Task: estimate the HSE result for hcp Ba (starting from hexagonal close packing) (remark: doubtful: it includes the strain energy of another functional's geometry).
Answer: ΔE vs. BCC 11.95 meV per atom